Calculated properties

According to r²SCAN, antimony-121 Mössbauer spectra of U2CuSb4 (P-4m2, tetragonal) has an average Mössbauer isomer shift (IS) referenced to InSb of 0.19 mm/s. At the r²SCAN+rVV10 level, GdYBr6 (C2) shows a local magnetic moment on Gd of 6.97 μB. According to r²SCAN, ZnAlON (Pmc2_1, orthorhombic) has a main component V_zz of the EFG tensor at Zn of -9.32 ×10²¹ V/m², a η of the EFG at Zn of 0.95, a Zn quadrupolar coupling constant C_Q (absolute value) of 27.5 MHz, a highest Zn NQR frequency of 7.33 MHz, a main component V_zz of the EFG tensor at Al of -3.31 ×10²¹ V/m² and a η of the EFG at Al of 0.09. At the vdW-DF2 level, AuCd-type MoIr (+2% equibiaxial strain in (001), other strain components zero) (remark: doubtful: differences from other cells or methods may come from unequal k-meshes, smearings or other settings; without LO-TO splitting) shows a highest phonon wavenumber at q = 0 (without LO–TO splitting) of 182 cm⁻¹. At the BEEF-vdW level, an isolated sheet of ditin trisulfide (P2_1/m, monoclinic) (number of layers: 2) shows a cleaving energy of 0.23 J/m². At the r²SCAN + spin-orbit coupling level, Sn2Nb2O7 (C2/m, monoclinic) shows an electronic band gap at the r2SCAN+SOC level of 1.91 eV. Experiment gives Sn2Nb2O7 (pyrochlore, Fd-3m) a band gap of 2.4 eV. According to r²SCAN+U, Sr3Ti2TcO9 (C2/c, monoclinic) has a ΔE_f of -3.15 eV atom⁻¹. According to MACE-MPA-0 (machine-learned potential), Pt2PdNi5 (R3m, rhombohedral) has a single-crystal elastic constant C44 of 79.46 GPa and a ν_H of 0.319. According to r²SCAN, VMnIr6 (P4/mmm, tetragonal) has a B_0 of 315 GPa. At the r²SCAN level, Y8CP3Se3 (R-3m, rhombohedral) shows a lightness (L*) of 54, a CIELAB a* (+ red, − green) of -3, a CIELAB b* of -9 and a C* (CIELAB color) of 9. According to PBEsol, MnVCo3Ni3 (Amm2, orthorhombic) has a ΔE_f of -0.11 eV atom⁻¹. At the r²SCAN level, Sr2PtGa10 (I4/mmm, tetragonal) shows a spectral position of the reflectivity minimum of 730 nm and a reflectivity at the bottom of the spectral dip of 54 %. According to r²SCAN, Cu2ZnSiTe2S2 (C2, monoclinic) (600 K) has a single-grain lattice thermal conductivity κ_l (a axis, 100 nm grain) of 1.6 W/mK, a κ_L ∥ b (within one 100 nm grain) of 1.6 W/mK and a c-axis κ_ph within one 100 nm crystallite of 1.6 W/mK. According to r²SCAN+rVV10, CdBe4Se5 (I-4m2, tetragonal) (temperature: 300) has a c-axis lattice thermal conductivity at 300 K from the Boltzmann transport equation with r2SCAN of 5.39 W/mK. At the r²SCAN+rVV10 level, V4SbTe3 (P63/mmc) shows a max. atomic moment of 2.45 μB, a magnetization of 0.00 T, an absolute spin polarisation at the Fermi level of 0.00 % and an energy change from FM to the most stable non-FM ordering of -105 meV per magnetic atom. According to r²SCAN, the NiGa–GaN(0001) interface has an interface energy per unit area of 1.19 J/m².